DFT results

r²SCAN gives La2MgGaN in P4/mmm, #123 an energy above hull of 98 meV/atom, a cohesive energy of 4.28 eV/atom, a states at Fermi level of 0.27 per eV per atom, an unenhanced Sommerfeld coefficient of 3.15 mJ/(mol K²) and a density of 5.63 g/cm³.
r²SCAN predicts that Nd3NiAlS7 in P63 has an isochoric heat capacity (50 K) of 71 J/(mol K), an isochoric heat capacity (100 K) of 162 J/(mol K), an isochoric heat capacity (200 K) of 245 J/(mol K), an isochoric heat capacity (298 K) of 271 J/(mol K), an isochoric heat capacity (600 K) of 292 J/(mol K) and an isochoric heat capacity (1000 K) of 296 J/(mol K).
PBEsol+DMFT gives Sc2FeGa4Sn2 in I4/mmm (-0.75% biaxial strain in the (001) plane) an electronic heat capacity coefficient γ of 6.174 mJ/(mol K²).
r²SCAN predicts that hexagonal MnSb has an isochoric heat capacity (50 K) of 18.8 J/(mol K), an isochoric heat capacity (100 K) of 36.2 J/(mol K), an isochoric heat capacity (200 K) of 45.6 J/(mol K), an isochoric heat capacity (298 K) of 48.0 J/(mol K), an isochoric heat capacity (600 K) of 49.4 J/(mol K) and an isochoric heat capacity (1000 K) of 49.8 J/(mol K).
r²SCAN gives YPd2Au4 in I4/mmm, #139 an energy above hull of 38 meV/atom, a cohesive energy of 4.22 eV/atom, a states at Fermi level of 0.44 per eV per atom, an unenhanced Sommerfeld coefficient of 7.35 mJ/(mol K²), a density of 14.04 g/cm³ and a formation energy with spin-orbit coupling of -0.513 eV/atom.
r²SCAN predicts that La3Ag4Zn4 in Immm, #71 has an energy above hull of 38 meV/atom, a cohesive energy of 2.95 eV/atom, a states at Fermi level of 0.79 per eV per atom, an unenhanced Sommerfeld coefficient of 20.5 mJ/(mol K²) and a density of 7.41 g/cm³.
harmonic phonons in HSE06 (as a correction to r2SCAN's) predicts that behierite (TaBO4) has a ratio of the lowest phonon gap's upper edge to its lower (1 if there is no gap) by HSE06 of 1.05, a zero-point energy by HSE06 of 103.0 meV per atom, a vibrational entropy at 298 K by HSE06 of 69.0 J/(mol K) and a harmonic heat capacity at 298 K by HSE06 of 87.6 J/(mol K).
r2SCAN+rVV10 gives In2O3-MgO-ZnO glass (molar ratio 43.9:28.8:27.3) (remark: a learned potential made the glass) a vibrational entropy at 300 K of 2.61 k_B per atom and a zero-point energy of 61.1 meV/atom.